First-principles data

[r²SCAN+rVV10] film of tetragonal MgH2(100) on monoclinic B4C(010): separation work = 3.03 J/m², shortest interatomic distance across the interface = 1.19 Å, interface dipole potential step ΔV = 0.32 eV
[rVV10] SnPtS4 (space group P2/m): direction-averaged hole mass m_h (harmonic mean) = 0.490 m0, formation energy referenced to the P-3m1 phases of SnS2 and PtS2 = -22.21 meV per atom